Formula & Space group & System & Method & Average isomer shift relative to Ru metal [mm/s] \\
\hline
MnRu3 & Pmmn & 99Ru Mössbauer spectrum & r²SCAN & 0.03 \\